Simulation summary

Task: estimate the DFT (r2SCAN) result for glassy GeO2-TiO2-Ga2O3-Ta2O5 (32.3 mol% TiO2, 15 mol% Ga2O3 and 4.8 mol% Ta2O5, balance GeO2) (remark: a learned potential made the glass).
Answer: ε_s 12.422